Task: estimate the r²SCAN result for the scandium hafnium nitride Sc5HfN6 (C2/m) (uniaxial strain ε = -1.5% along [100]).
Answer: longest Hf–X distance (X = first-shell neighbor) 2.220 Å and mean strain normal to the load axis 0.290 %